According to r2SCAN+rVV10, a film of cubic TiN (100) on hexagonal CaIn2P2 (0001) has a shortest film–substrate distance of 2.36 Å and an interface dipole Δ of -1.71 eV.
At the r2SCAN+rVV10 level, a film of bcc Mo (100) on rock-salt LiF (100) shows a shortest film–substrate distance of 2.51 Å and an interface dipole Δ of 2.07 eV.
At the r2SCAN+rVV10 level, a film of tetragonal BaTiO3 (100) on hexagonal BaAgP (10-10) shows a shortest film–substrate distance of 2.16 Å.
At the r2SCAN+rVV10 level, a film of fcc Pt (100) on scheelite-type SrZnF4 (001) shows a shortest film–substrate distance of 2.37 Å and an interface dipole Δ of 0.82 eV.
According to r2SCAN+rVV10, a film of fluorite-type PrH2 (110) on orthorhombic PbO (100) has a shortest film–substrate distance of 3.01 Å and an interface dipole Δ of -0.72 eV.
According to r2SCAN+rVV10, a film of γ′-Cu3Al (100) on trigonal TiS2 (0001) has a shortest film–substrate distance of 2.25 Å and an interface dipole Δ of -0.94 eV.
According to r2SCAN+rVV10, a film of orthorhombic NiGe (101) on orthorhombic Ag3AsS4 (010) has a shortest film–substrate distance of 2.23 Å and an interface dipole Δ of -0.12 eV.
At the r2SCAN+rVV10 level, a film of fcc Pd (111) on trigonal CaZn2P2 (0001) shows a shortest film–substrate distance of 2.41 Å and an interface dipole Δ of 1.25 eV.
According to r2SCAN+rVV10, a film of hexagonal Tc (10-10) on orthorhombic GeS (100) has a shortest film–substrate distance of 2.38 Å and an interface dipole Δ of 0.52 eV.
At the r2SCAN+rVV10 level, a film of SiO2 (001) (P4_12_12) on cubic MgSe (100) shows a shortest film–substrate distance of 1.88 Å.
At the r2SCAN+rVV10 level, a film of tetragonal NbP (001) on wolframite NiWO4 (010) shows a shortest film–substrate distance of 2.05 Å.
At the r2SCAN+rVV10 level, a film of C15 ScNi2 (100) on tetragonal Ba2ZrO4 (001) shows a shortest film–substrate distance of 2.01 Å and an interface dipole Δ of 2.68 eV.
At the r2SCAN+rVV10 level, a film of cubic Si (111) on rhombohedral RbTmO2 (10-14) shows a shortest film–substrate distance of 1.68 Å.
At the r2SCAN+rVV10 level, a film of tetragonal NbP (001) on tetragonal Ga2AsP (100) [zincblende (110)] shows a shortest film–substrate distance of 2.51 Å.
According to r2SCAN+rVV10, a film of orthorhombic HfSi (210) on rhombohedral Sr3P2O8 (01-15) has a shortest film–substrate distance of 1.99 Å and an interface dipole Δ of 1.04 eV.
At the r2SCAN+rVV10 level, a film of γ′-Cu3Al (001) on rhombohedral Bi2Te2S (0001) shows a shortest film–substrate distance of 2.62 Å.